Computed values

optB88-vdW gives 1T-TiTe2 (space group P-3m1) a unit-cell volume of 82.47 Å³ and a number of formula units Z of 1. SCAN+rVV10 predicts that RbH2I (space group Pmmn) has a unit-cell volume (8 atoms) of 215.1 Å³. DFT (r2SCAN) gives PbHg4S4Se (space group R3m) a unit-cell volume (hexagonal axes, 30 atoms) of 848.4 Å³ and a volume per atom of 28.28 Å³. hybrid DFT (HSE06) predicts that H4SnNI3 (space group R3) has a unit-cell volume (hexagonal axes) of 758.2 Å³ and a number of formula units Z of 3. vdW-DF3-opt1 gives HfSnPt2S8 (space group P2/m) a unit-cell volume of 241.8 Å³ and a number of formula units Z of 1. SevenNet-0 (machine-learned potential) predicts that Ni4CuAl5 (space group P4/m) has a unit-cell volume (10 atoms) of 123.0 Å³. DFT (r2SCAN) predicts that Sm2YAu3Sb4 (space group Cc) has a unit-cell volume (40 atoms) of 990.8 Å³ and a volume per atom of 24.77 Å³. DFT (r2SCAN) predicts that cubic Ag2O (space group Pn-3m) has a unit-cell volume (Z = 2) of 107.5 Å³. r2SCAN+rVV10 gives Rb2US3 (space group C2/m) a unit-cell volume (24 atoms) of 709.4 Å³. hybrid DFT (HSE06) predicts that CaLaAuIn (space group F-43m) has a unit-cell volume (16 atoms) of 445.9 Å³ and a volume per atom of 27.87 Å³. DFT (r2SCAN) gives Li3Pt2Sb2 (space group P-4m2) a unit-cell volume of 120.8 Å³, a number of formula units Z of 1 and a volume per atom of 17.25 Å³. DFT (PBEsol) predicts that Ga4Al2PSb5 (space group P3m1) has a unit-cell volume of 326.0 Å³, a number of atoms in the cell of 12 and a volume per atom of 27.16 Å³.